First-principles data

## rhombohedral KLaS2 (potassium lanthanum sulfide) (R-3m)
r2SCAN+rVV10 results
energy above the convex hull: 0.0 meV atom⁻¹
atomization energy per atom: 5.03 eV atom⁻¹
density: 3.51 g/cm3

## BaCo2(PO4)2·H2O (C2)
r2SCAN+U results
phosphorus electric field gradient (V_zz): 1.39 ×10²¹ V/m²
quadrupole asymmetry parameter for phosphorus: 0.82